RbCa2PuCl8 (P2/m); r2SCAN+rVV10; unit cell volume 362.4 Å³; number of formula units Z 1; volume per atom 30.20 Å³
MoNiSi (Pnma); GGA-PBEsol; unit cell volume 149.3 Å³; number of formula units Z 4
SrCa3Ti8F40 (Cm); PBE0; unit cell volume 1681 Å³; number of formula units Z 2
TaAg<sub>3</sub>Zn<sub>2</sub> (P4/mmm, no. 123); r²SCAN; unit cell volume 96.71 Å³; number of atoms in the cell 6; volume per atom 16.12 Å³
MgHg<sub>3</sub>S<sub>2</sub>Se<sub>2</sub> (R3m, no. 160); CAM-B3LYP+SOC; unit cell volume (hexagonal axes) 643.1 Å³; number of formula units Z 3
trigonal La1 Ni2 Sb2 Sr1 (P-3m1); r2SCAN+rVV10; unit cell volume 145.6 Å³; number of formula units Z 1
MoNi<sub>2</sub>Ru (I-4m2, no. 119); r²SCAN; unit cell volume (Z = 2) 100.0 Å³
ScNbO<sub>4</sub> (C2/m, no. 12); DFT-LDA; unit cell volume (24 atoms) 314.4 Å³; volume per atom 13.10 Å³
C<sub>20</sub>H<sub>14</sub>MnO<sub>10</sub> (P-1, no. 2); r2SCAN+rVV10; unit cell volume (Z = 1) 419.9 Å³
CsKCdS<sub>2</sub> (P3m1, no. 156); PET-MAD-S 1.6 (machine-learned potential); unit cell volume (Z = 1) 163.1 Å³
SiGe (P3m1, no. 156); GFN1-xTB (tight binding); unit cell volume 184.6 Å³; number of formula units Z 4
Zr<sub>3</sub>O (P6<sub>3</sub>22, no. 182); SevenNet-0 (machine-learned potential); unit cell volume (Z = 2) 146.1 Å³
Ga<sub>7</sub>P<sub>6</sub>Sb (R3m, no. 160); PET-OMat-S (machine-learned potential); unit cell volume (hexagonal axes) 924.8 Å³; number of formula units Z 3
CoCu<sub>2</sub>Al<sub>4</sub> (C2/m, no. 12); r²SCAN; unit cell volume (Z = 2) 185.0 Å³
FeCo<sub>2</sub>NiB<sub>2</sub> (Fmm2, no. 42); PET-OMat-S (machine-learned potential); unit cell volume (Z = 4) 211.0 Å³
Ga<sub>3</sub>InAlN<sub>5</sub> (Cm, no. 8); PET-OMAD-S+D3(BJ) (machine-learned potential); unit cell volume (20 atoms) 204.8 Å³
Lu<sub>2</sub>IrPd (Fm-3m, no. 225); r²SCAN; unit cell volume (Z = 4) 306.2 Å³
BaPdSi<sub>2</sub> (R-3m, no. 166); PET-OMAD-S (machine-learned potential); unit cell volume (hexagonal axes, Z = 3) 261.3 Å³
Ta(SeO<sub>3</sub>)F<sub>3</sub> (R-3, no. 148); vdW-DF-cx; unit cell volume (hexagonal axes) 718.6 Å³; number of atoms in the cell 48
ScIn<sub>5</sub>S<sub>4</sub> (Pnnm, no. 58); r2SCAN+rVV10; unit cell volume (Z = 2) 521.0 Å³
Mg<sub>2</sub>Mn<sub>3</sub>O<sub>8</sub> (C2/m, no. 12); MACE-MPA-0 (machine-learned potential); unit cell volume (26 atoms) 280.8 Å³
Ba<sub>2</sub>SiO<sub>4</sub> (Cmcm, no. 63); r²SCAN; unit cell volume 483.3 Å³; number of formula units Z 4
K<sub>3</sub>GdI<sub>6</sub> (P2<sub>1</sub>/c, no. 14); r²SCAN; unit cell volume 898.6 Å³; number of atoms in the cell 20
ScZrZn4 (F-43m); r²SCAN; unit cell volume 398.4 Å³; number of formula units Z 4